{"compound": "Mg₂O₄V", "space_group": "#12", "method": "MACE-MPA-0 (machine-learned potential)", "volume of the unit cell [Å³]": 166.6, "number of atoms in the cell": 14}
{"compound": "CdSn₃Te₄", "space_group": "#215", "method": "LDA", "volume of the unit cell (8 atoms) [Å³]": 326.4}
{"compound": "Ce₂InIr₂", "space_group": "#127", "method": "r2SCAN", "volume of the unit cell [Å³]": 217.7, "number of formula units Z": 2, "volume per atom [Å³]": 21.77}
{"compound": "AuCsTe", "space_group": "#51", "method": "PET-OMat-S (machine-learned potential)", "volume of the unit cell (6 atoms) [Å³]": 260.6}
{"compound": "Ba2Ag2CS", "space_group": "P-6m2", "method": "PET-OMAD-S (machine-learned potential)", "volume of the unit cell [Å³]": 138.3, "number of atoms in the cell": 6}
{"compound": "PbSi2N4", "space_group": "P21/m", "method": "PBEsol", "volume of the unit cell (Z = 2) [Å³]": 181.4, "volume per atom [Å³]": 12.96}
{"compound": "C₅NNb₄Ta₂", "space_group": "#12", "method": "r2SCAN", "volume of the unit cell (Z = 2) [Å³]": 267.6}
{"compound": "Al", "space_group": "#139", "method": "PET-OMAD-S (machine-learned potential)", "volume of the unit cell [Å³]": 32.36, "number of atoms in the cell": 2, "volume per atom [Å³]": 16.18}
{"compound": "P-phase NaNbO₃", "method": "r2SCAN", "volume of the unit cell (40 atoms) [Å³]": 474.4}
{"compound": "F₆KNaZn₂", "space_group": "#225", "method": "PBE", "volume of the unit cell [Å³]": 549.9, "number of formula units Z": 4, "volume per atom [Å³]": 13.75}
{"compound": "pseudocubic P₄Si₃", "space_group": "#215", "method": "vdW-DF", "volume of the unit cell [Å³]": 139.8, "number of atoms in the cell": 7}
{"compound": "Cr12Fe11C6", "space_group": "Fm-3m", "method": "PBE", "volume of the unit cell (Z = 4) [Å³]": 1132}
{"compound": "O₅PTa", "space_group": "#15", "method": "PBEsol", "volume of the unit cell (28 atoms) [Å³]": 361.7}
{"compound": "HfNTi₄", "space_group": "#15", "method": "PBEsol", "volume of the unit cell [Å³]": 368.9, "number of formula units Z": 4, "volume per atom [Å³]": 15.37}
{"compound": "Al2Ti5N3", "space_group": "R-3m", "method": "r2SCAN", "volume of the unit cell (hexagonal axes) [Å³]": 370.2, "number of formula units Z": 3}
{"compound": "C₂PrRh", "space_group": "#38", "method": "r2SCAN", "volume of the unit cell (8 atoms) [Å³]": 117.3, "volume per atom [Å³]": 14.66}
{"compound": "BiCdInMg", "space_group": "#47", "method": "r²SCAN+SOC", "volume of the unit cell [Å³]": 102.7, "number of atoms in the cell": 4}
{"compound": "BaCN2", "space_group": "R-3m", "method": "TM", "volume of the unit cell (hexagonal axes, Z = 3) [Å³]": 242.7}
{"compound": "FeMn", "space_group": "R-3m", "method": "MACE-MPA-0 (machine-learned potential)", "remark": "not the ground state", "volume of the unit cell (hexagonal axes) [Å³]": 63.98, "number of atoms in the cell": 6}
{"compound": "K₂CmF₆", "space_group": "#71", "method": "r2SCAN", "volume of the unit cell (18 atoms) [Å³]": 300.6}
{"compound": "GaPtTcTi", "space_group": "#216", "method": "r2SCAN", "volume of the unit cell [Å³]": 231.7, "number of atoms in the cell": 16}
{"compound": "C15b LuMgNi₄", "method": "PBEsol", "volume of the unit cell [Å³]": 321.2, "number of formula units Z": 4}
{"compound": "Cd₂PtY", "space_group": "#63", "method": "PBEsol", "volume of the unit cell (Z = 4) [Å³]": 337.6, "volume per atom [Å³]": 21.10}
{"compound": "Se₃W", "space_group": "#113", "method": "PBE", "volume of the unit cell [Å³]": 696.7, "number of atoms in the cell": 16}